{"compound": "hexagonal ULa3O6Cl3", "space_group": "P63/m", "system": "at 300 K", "method": "r2SCAN", "frequency ω at which the normalized cumulative κL of 100 nm grains reaches 50% [1/cm]": 61, "frequency ω at which the normalized cumulative κL of 100 nm grains reaches 90% [1/cm]": 401}